- InAl$_{2}$N$_{3}$ in Cc: r2SCAN + spin-orbit coupling spin-splitting energy ΔE (VB) 5 meV, CB spin splitting 0.00 meV